| Crystal | Symmetry | Method | Result |
|---|---|---|---|
| C4H9Cl2F3O3PSSb | P21/c | SevenNet-l3i5+D3(BJ) (machine-learned potential) | unit-cell volume (Z = 4) 1279 Å³ |
| AgAsO2 | P21/m | GGA-PBEsol | unit cell volume (8 atoms) 109.8 Å³; volume per atom 13.73 Å³ |
| Hf2Zr3Rh | Cmmm | r²SCAN | cell volume (Z = 2) 251.8 Å³ |
| Y2Au3Al5 | Ibam | r²SCAN | cell volume 774.4 Å³; number of formula units Z 4 |
| ZrCuSiP | P4/nmm | r²SCAN | unit cell volume 121.8 Å³; number of formula units Z 2 |
| MgTi2CrO6 | P1 | PBE+U | unit cell volume 108.2 Å³; number of atoms in the cell 10 |
| Co2NiAl | P-6m2 | GGA-PBE | conventional cell volume (4 atoms) 46.61 Å³ |
| cubic HfO2 | Fm-3m | GGA-PBEsol | conventional cell volume 126.6 Å³; number of atoms in the cell 12 |